Q: What does r²SCAN with HSE06 band edges give for an Al_{Si} center in Ag₂BeSiS₄ (I4̄)?
A: The unpaired electrons (charge 0) is 1 and the unpaired electrons (charge -1) is 0.00.

Task: estimate the r2SCAN result for NaCa3SbO6 (R-3c).
Answer: electron density of states mass 0.44 m_e, effective density of conduction states at 300 K 7.3e+18 per cm³, distance to the next conduction band 1.30 eV, hole mass 3.4 m_e, hole density of states mass 5.8 m_e and effective density of valence states at 300 K 3.5e+20 per cm³

Task: estimate the HSE06 result for RbScO2 (P63/mmc).
Answer: calculated band gap 5.1 eV

Q: What does PBEsol give for K₃Ta₂AsS₁₁ (Cc)?
A: The formation energy is -0.9 eV per atom.

Task: estimate the r2SCAN result for intermetallic PrNiIn₄ (Cmcm).
Answer: elastic constant (C44) 29.3 GPa, elastic constant (C55) 50.9 GPa and elastic constant (C66) 38.8 GPa

Task: estimate the r2SCAN result for calcium copper cobalt nitride (Ca₂CuCoN₂) (Pmmm).
Answer: free path beyond which half of the heat is carried at 300 K by the Boltzmann equation in r2SCAN 22.8 nm and share of the heat-carrying phonons' scattering that is by four-phonon collisions at 300 K by the Boltzmann equation in r2SCAN 10.8 %

Task: estimate the r2SCAN result for calcium hafnium zirconium nitride (CaHfZrN₃) (P3̄m1).
Answer: width of the clear window above the lowest plasmon 0.00 eV, width of the hyperbolic range of photon energy 0.20 eV, chroma C* 25, lightness L* 44, redness a* 23 and yellowness b* -8

Task: estimate the MACE-MPA-0 (machine-learned potential) result for intermetallic W₂Pt₂AlCu (P2₁/m) (2/2 SL).
Answer: bulk modulus 198 GPa

Q: What does r²SCAN with spin–orbit coupling give for hole carriers in tetragonal platinum(II) oxide (remark: The undoped crystal's own electrons and holes change the coefficient by 10 μV/K or more up to 10²⁰ per cm³ at 300 K, up to 10²¹ at 600 K and up to 10²¹ at 900 K, and the second set's often at heavier doping and lower temperature too. Those values hang on the overlap, and on giving electrons and holes the same relaxation time. r2SCAN can close a real gap)?
A: The Seebeck coefficient at 900 K (doping 1e+18 per cm³) is 54 μV/K, the Seebeck coefficient at 900 K (doping 1e+19 per cm³) is 55 μV/K, the Seebeck coefficient at 900 K (doping 1e+20 per cm³) is 69 μV/K and the Seebeck coefficient at 900 K (doping 1e+21 per cm³) is 135 μV/K.

Q: What does r2SCAN give for LaNi2Ge3 (I4/mmm)?
A: The absorption of a small sphere in water (400 to 700 nm) is 16 μm²/μm³ and the absorption of a small sphere in water (700 to 1350 nm) is 7.1 μm²/μm³.

Task: estimate the r²SCAN with HSE06 band edges result for a Mg_{La} center in La₃CoWO₆S₃ (P6₃/m) (remark: further charges may be stable).
Answer: zero phonon line (electron capture at charge 0) 1.38 eV, relaxation energy (electron capture at charge 0) 0.40 eV, mean phonon energy (electron capture at charge 0) 36 meV, lower bound on the Huang Rhys factor (electron capture at charge 0) 11.3, classical barrier to nonradiative capture (electron capture at charge 0) 0.59 eV and emission peak if radiative (electron capture at charge 0) 0.98 eV

Q: What does r²SCAN+rVV10 give for TlAgICl (P3m1)?
A: The hole mass (in the ab plane) is 1.2 m_e and the hole mass (along c) is 2.8 m_e.

Q: What does r2SCAN give for La2Ni2SbAs (P-6m2)?
A: The shear modulus is 38.5 GPa, the Young's modulus is 102 GPa, the Poisson ratio is 0.32, the density is 7.36 g/cm³, the hydrostatic bulk modulus is 92.2 GPa and the universal anisotropy index is 0.20.

Q: What does BSE on r²SCAN give for K₂SnO₃ (potassium stannate) (Pnma)?
A: The linear dichroism of the O K edge is 4.05 Mb and the depth of the O K edge's first peak under the conduction band by the Bethe-Salpeter equation is 0.6 eV.

Q: What does r2SCAN give for Zr2Mo (Fd-3m)?
A: The field gradient Vzz (Mo) is -4.41 ×10²¹ V/m², the field gradient's asymmetry (Mo) is 0.00, the quadrupole coupling size (Mo) is 2.34 MHz and the highest NQR line (Mo) is 0.703 MHz.

Task: estimate the r2SCAN result for a neutral Va_{V} center (next to 2 Pd and 12 V) in intermetallic V₇Pd (I4/mmm) (V-rich case, periodic cell with 32 atoms).
Answer: formation energy 2.9 eV